First-principles data

## δ-molybdenum mononitride (space group P6₃mc)
r²SCAN results
ωp: 3.37 eV
root-mean-square Fermi velocity: 3.70 ×10⁵ m/s
ρ0λ product: 17.9 ×10⁻¹⁶ Ω m²
smallest intraband plasma frequency: 3.25 eV
ħω_p (max): 3.60 eV
resistivity scaling figure of merit ρλ for the best axis: 17.6 ×10⁻¹⁶ Ω m²

## hexagonal Ir₃Ru₃V₂ (space group P6̄m2)
r²SCAN results
ωp: 3.96 eV
root-mean-square Fermi velocity: 2.93 ×10⁵ m/s
ρ0λ product: 10.6 ×10⁻¹⁶ Ω m²
smallest intraband plasma frequency: 3.66 eV
ħω_p (max): 4.50 eV
resistivity scaling figure of merit ρλ for the best axis: 8.44 ×10⁻¹⁶ Ω m²

## rhombohedral Al₁₂Ga₆Ag (space group R3̄)
r²SCAN results
ωp: 6.40 eV
root-mean-square Fermi velocity: 8.59 ×10⁵ m/s
ρ0λ product: 11.0 ×10⁻¹⁶ Ω m²
smallest intraband plasma frequency: 6.02 eV
ħω_p (max): 6.58 eV
resistivity scaling figure of merit ρλ for the best axis: 10.5 ×10⁻¹⁶ Ω m²

## orthorhombic Ag₂Ni₂La₃Si₄ (space group Immm)
r²SCAN results
ωp: 3.27 eV
root-mean-square Fermi velocity: 3.53 ×10⁵ m/s
ρ0λ product: 17.8 ×10⁻¹⁶ Ω m²
smallest intraband plasma frequency: 2.44 eV
ħω_p (max): 3.65 eV
resistivity scaling figure of merit ρλ for the best axis: 13.7 ×10⁻¹⁶ Ω m²

## tetragonal PtPd₅As (space group P4/mmm)
r²SCAN results
ωp: 5.05 eV
root-mean-square Fermi velocity: 5.30 ×10⁵ m/s
ρ0λ product: 10.8 ×10⁻¹⁶ Ω m²
smallest intraband plasma frequency: 4.43 eV
ħω_p (max): 5.33 eV
resistivity scaling figure of merit ρλ for the best axis: 10.1 ×10⁻¹⁶ Ω m²

## Sr2IrSi (space group R3m)
r2SCAN+rVV10 results
ωp: 4.30 eV
root-mean-square Fermi velocity: 5.54 ×10⁵ m/s
ρ0λ product: 15.7 ×10⁻¹⁶ Ω m²
smallest intraband plasma frequency: 2.10 eV
ħω_p (max): 5.05 eV
resistivity scaling figure of merit ρλ for the best axis: 11.7 ×10⁻¹⁶ Ω m²

## rhombohedral NbHfCN (space group R3m)
r²SCAN results
ωp: 6.44 eV
root-mean-square Fermi velocity: 7.43 ×10⁵ m/s
ρ0λ product: 9.37 ×10⁻¹⁶ Ω m²
smallest intraband plasma frequency: 4.89 eV
ħω_p (max): 7.09 eV
resistivity scaling figure of merit ρλ for the best axis: 7.90 ×10⁻¹⁶ Ω m²

## tetragonal Rh₃YAs (space group I4mm)
r²SCAN results
ωp: 3.43 eV
root-mean-square Fermi velocity: 4.18 ×10⁵ m/s
ρ0λ product: 18.2 ×10⁻¹⁶ Ω m²
smallest intraband plasma frequency: 3.41 eV
ħω_p (max): 3.46 eV
resistivity scaling figure of merit ρλ for the best axis: 17.9 ×10⁻¹⁶ Ω m²

## rhombohedral Mo₃Nb₂Ta₂ (space group R3̄m)
r²SCAN results
ωp: 7.09 eV
root-mean-square Fermi velocity: 6.37 ×10⁵ m/s
ρ0λ product: 6.80 ×10⁻¹⁶ Ω m²
smallest intraband plasma frequency: 6.95 eV
ħω_p (max): 7.37 eV
resistivity scaling figure of merit ρλ for the best axis: 6.37 ×10⁻¹⁶ Ω m²

## trigonal Zn₂YbSb₂ (space group P3̄m1)
r2SCAN+rVV10 results
ωp: 1.85 eV
root-mean-square Fermi velocity: 3.93 ×10⁵ m/s
ρ0λ product: 66.2 ×10⁻¹⁶ Ω m²
smallest intraband plasma frequency: 1.20 eV
ħω_p (max): 2.10 eV
resistivity scaling figure of merit ρλ for the best axis: 55.9 ×10⁻¹⁶ Ω m²

## hexagonal GaAuHf₄N₂ (space group P6̄m2)
r²SCAN results
ωp: 3.79 eV
root-mean-square Fermi velocity: 5.26 ×10⁵ m/s
ρ0λ product: 18.9 ×10⁻¹⁶ Ω m²
smallest intraband plasma frequency: 2.24 eV
ħω_p (max): 4.36 eV
resistivity scaling figure of merit ρλ for the best axis: 14.6 ×10⁻¹⁶ Ω m²

## Ti2AlB2 (space group Cmmm)
r²SCAN results
ωp: 3.42 eV
root-mean-square Fermi velocity: 3.98 ×10⁵ m/s
ρ0λ product: 17.6 ×10⁻¹⁶ Ω m²
smallest intraband plasma frequency: 2.71 eV
ħω_p (max): 3.74 eV
resistivity scaling figure of merit ρλ for the best axis: 13.1 ×10⁻¹⁶ Ω m²

## trigonal InNi₂Te₃ (space group P3̄m1)
r2SCAN+rVV10 results
ωp: 3.56 eV
root-mean-square Fermi velocity: 5.33 ×10⁵ m/s
ρ0λ product: 22.5 ×10⁻¹⁶ Ω m²
smallest intraband plasma frequency: 2.81 eV
ħω_p (max): 3.88 eV
resistivity scaling figure of merit ρλ for the best axis: 19.0 ×10⁻¹⁶ Ω m²

## tetragonal CuTi₂Zr (space group P4/mmm)
r²SCAN results
ωp: 2.86 eV
root-mean-square Fermi velocity: 2.59 ×10⁵ m/s
ρ0λ product: 16.9 ×10⁻¹⁶ Ω m²
smallest intraband plasma frequency: 2.04 eV
ħω_p (max): 3.19 eV
resistivity scaling figure of merit ρλ for the best axis: 13.7 ×10⁻¹⁶ Ω m²

## rhombohedral ZrAm₆O₁₂ (space group R3̄)
r²SCAN results
ωp: 0.68 eV
root-mean-square Fermi velocity: 0.70 ×10⁵ m/s
ρ0λ product: 79.1 ×10⁻¹⁶ Ω m²
smallest intraband plasma frequency: 0.63 eV
ħω_p (max): 0.70 eV
resistivity scaling figure of merit ρλ for the best axis: 74.5 ×10⁻¹⁶ Ω m²

## MgPt5As (space group P4/mmm)
r²SCAN results
ωp: 4.16 eV
root-mean-square Fermi velocity: 5.23 ×10⁵ m/s
ρ0λ product: 16.9 ×10⁻¹⁶ Ω m²
smallest intraband plasma frequency: 3.81 eV
ħω_p (max): 4.32 eV
resistivity scaling figure of merit ρλ for the best axis: 16.2 ×10⁻¹⁶ Ω m²

## orthorhombic Pd₃YO₆ (space group Cmmm)
r²SCAN results
ωp: 1.75 eV
root-mean-square Fermi velocity: 3.17 ×10⁵ m/s
ρ0λ product: 58.6 ×10⁻¹⁶ Ω m²
smallest intraband plasma frequency: 0.44 eV
ħω_p (max): 2.91 eV
resistivity scaling figure of merit ρλ for the best axis: 21.8 ×10⁻¹⁶ Ω m²

## cubic InHfCu₂ (space group Fm3̄m)
r²SCAN results
ωp: 5.65 eV
root-mean-square Fermi velocity: 8.12 ×10⁵ m/s
ρ0λ product: 12.5 ×10⁻¹⁶ Ω m²

## rhombohedral Au₂Li₂RbSb₂ (space group R3̄m)
r2SCAN+rVV10 results
ωp: 3.78 eV
root-mean-square Fermi velocity: 9.12 ×10⁵ m/s
ρ0λ product: 32.1 ×10⁻¹⁶ Ω m²
smallest intraband plasma frequency: 0.23 eV
ħω_p (max): 4.62 eV
resistivity scaling figure of merit ρλ for the best axis: 21.4 ×10⁻¹⁶ Ω m²

## NbV2Al (space group P4/mmm)
r²SCAN results
ωp: 2.75 eV
root-mean-square Fermi velocity: 4.36 ×10⁵ m/s
ρ0λ product: 29.1 ×10⁻¹⁶ Ω m²
smallest intraband plasma frequency: 2.56 eV
ħω_p (max): 3.10 eV
resistivity scaling figure of merit ρλ for the best axis: 23.0 ×10⁻¹⁶ Ω m²

## tetragonal Pt₂CaSi₂ (space group P4/nmm)
r²SCAN results
ωp: 4.95 eV
root-mean-square Fermi velocity: 6.37 ×10⁵ m/s
ρ0λ product: 13.0 ×10⁻¹⁶ Ω m²
smallest intraband plasma frequency: 2.17 eV
ħω_p (max): 5.86 eV
resistivity scaling figure of merit ρλ for the best axis: 9.23 ×10⁻¹⁶ Ω m²

## tetragonal RhFeZrSi₂ (space group I4̄m2)
r²SCAN results
ωp: 3.01 eV
root-mean-square Fermi velocity: 3.01 ×10⁵ m/s
ρ0λ product: 17.3 ×10⁻¹⁶ Ω m²
smallest intraband plasma frequency: 2.71 eV
ħω_p (max): 3.54 eV
resistivity scaling figure of merit ρλ for the best axis: 13.4 ×10⁻¹⁶ Ω m²

## orthorhombic RhMnBi₂O₈ (space group Cmmm)
r²SCAN results
ωp: 2.35 eV
root-mean-square Fermi velocity: 3.49 ×10⁵ m/s
ρ0λ product: 34.8 ×10⁻¹⁶ Ω m²
smallest intraband plasma frequency: 1.70 eV
ħω_p (max): 3.27 eV
resistivity scaling figure of merit ρλ for the best axis: 18.1 ×10⁻¹⁶ Ω m²

## orthorhombic Al₉Pt₂Sr₃ (space group Immm)
r²SCAN results
ωp: 3.59 eV
root-mean-square Fermi velocity: 5.08 ×10⁵ m/s
ρ0λ product: 20.9 ×10⁻¹⁶ Ω m²
smallest intraband plasma frequency: 2.53 eV
ħω_p (max): 4.46 eV
resistivity scaling figure of merit ρλ for the best axis: 14.1 ×10⁻¹⁶ Ω m²